Formula	Space group	Theory	Remark	Result
NaAsS2	P2_1/c, No. 14	PBEsol	-	cell volume (Z = 4) 362.2 Å³; volume per atom 22.64 Å³
rock-salt cadmium oxide	-	PET-MAD-S 1.6 (machine-learned potential)	-	volume of the conventional unit cell (8 atoms) 104.1 Å³
PdPt2In3	P-3m1, No. 164	HSE06	-	unit cell volume (6 atoms) 105.6 Å³; volume per atom 17.61 Å³
HfV5CN5	P3m1, No. 156	PBE	-	cell volume V 113.6 Å³; number of formula units Z 1
CsCdNbTe4	I-4, No. 82	r2SCAN	-	unit-cell volume (14 atoms) 570.6 Å³
TiAgGa2	P4/mmm	PBE	-	volume of the unit cell 65.61 Å³; number of atoms in the cell 4
TlAgCd6O8	Fm-3m, No. 225	r2SCAN	-	cell volume 849.9 Å³; number of formula units Z 4
Y4Cu3In	R-3m, No. 166	r2SCAN	-	volume of the unit cell (hexagonal axes, Z = 3) 535.2 Å³
KSrMg4	F-43m, No. 216	PBEsol	-	unit cell volume (24 atoms) 756.2 Å³
cubic spinel germanium nitride	-	PBEsol	-	volume of the unit cell (56 atoms) 569.1 Å³
Na2AsS3	P21/c	HSE06	-	cell volume V (48 atoms) 1261 Å³
TlCuHfSe3	Cmcm, No. 63	r2SCAN	-	unit cell volume 573.6 Å³; number of atoms in the cell 24
Cu2CdHfSe2Te2	Fmm2, No. 42	r²SCAN+D3(BJ)	-	cell volume V 850.8 Å³; number of formula units Z 4
TiCrNi14	P4/mmm, No. 123	r2SCAN	-	unit cell volume (16 atoms) 174.1 Å³
ordered GaP0.5Sb0.5	R3m, No. 160	PBEsol	-	volume of the unit cell (hexagonal axes) 580.5 Å³; number of atoms in the cell 24; volume per atom 24.19 Å³
CaMg2As2	P-3m1, No. 164	PBEsol	-	unit cell volume (5 atoms) 114.7 Å³
ScGa3Al2P6	P3m1, No. 156	PET-MAD-S 1.6+D3(BJ) (machine-learned potential)	-	unit cell volume 252.1 Å³; number of atoms in the cell 12; volume per atom 21.01 Å³
SrNi2As2O8	R-3	PBE+U	-	unit cell volume (hexagonal axes) 493.0 Å³; number of formula units Z 3
Zr2SnGeO8	Cmm2	rSCAN	-	volume of the unit cell 281.9 Å³; number of atoms in the cell 24; volume per atom 11.74 Å³
La3PdPtGe4	Cm, No. 8	PET-MAD-S 1.6 (machine-learned potential)	-	unit-cell volume 414.3 Å³; number of formula units Z 2; volume per atom 23.02 Å³
rock-salt scandium antimonide	-	PBE	-	unit cell volume (Z = 4) 203.4 Å³
WCdInF6	P312, No. 149	PET-OMat-S (machine-learned potential)	doubtful: it relaxed to a cell whose proportions differ from the given one's by over 8%	unit cell volume 220.8 Å³; number of formula units Z 1; volume per atom 24.54 Å³
Sc4PtGe3	Pmm2, No. 25	r2SCAN	-	volume of the unit cell 153.3 Å³; number of formula units Z 1
Sr3Ti2HfO9	P4/mmm, No. 123	PET-OMat-S (machine-learned potential)	-	conventional cell volume 194.2 Å³; number of atoms in the cell 15
Ba4Zr2HfPbO12	I4/mmm, No. 139	PBEsol	-	volume of the unit cell 590.2 Å³; number of atoms in the cell 40
Ti8CuNi2Pt	I4/mmm, No. 139	PET-OMat-S (machine-learned potential)	-	cell volume V (24 atoms) 365.3 Å³; volume per atom 15.22 Å³
V6RuPd	Pm-3	MACE-MPA-0 (machine-learned potential)	-	unit-cell volume (8 atoms) 107.9 Å³; volume per atom 13.48 Å³
HfN	P63/mmc	PET-MAD-S 1.6 (machine-learned potential)	-	unit cell volume 46.01 Å³; number of atoms in the cell 4
HfSi2O6	C2	r2SCAN	-	volume of the unit cell (18 atoms) 274.1 Å³; volume per atom 15.23 Å³
SrUS3	Pnma	r2SCAN	-	cell volume 489.6 Å³; number of atoms in the cell 20
shcherbinaite (vanadium pentoxide)	-	LDA	doubtful: it relaxed to a cell whose proportions differ from the given one's by over 8%	volume of the conventional unit cell (Z = 2) 163.0 Å³
Al2ScPd3	P4/mmm, No. 123	r2SCAN	-	volume of the unit cell 92.14 Å³; number of formula units Z 1